Simulation summary

| Crystal | Symmetry | Case | Functional | Calculated bandgap energy [eV] |
|---|---|---|---|---|
| FeGa2MnNi4 | P4/mmm | +3% axial strain along [001] at fixed cross-section | DFT-r2SCAN | 0.0 |
| CoPd6Zn5 | Immm | - | DFT-r2SCAN | 0.0 |